First-principles data

copper selenophosphate (Cu3PSe4) in Pmn2_1, No. 31 by r2SCAN with HSE06 band edges => p-type doping limit above the VBM -1.02 eV, E_C − E_F at the n-type dopability limit 0.64 eV
pyrochlore thulium dititanate by r2SCAN with HSE06 band edges => p-type doping limit above the VBM 1.57 eV, E_C − E_F at the n-type dopability limit 0.80 eV
MgZn2Se3 in Cc, No. 9 by r2SCAN with HSE06 band edges => p-type doping limit above the VBM -0.15 eV, E_C − E_F at the n-type dopability limit -0.12 eV
La(CN2)F in Cmcm, No. 63 by r2SCAN with HSE06 band edges (remark: only lower bounds) => p-type doping limit above the VBM 2.11 eV, E_C − E_F at the n-type dopability limit 0.31 eV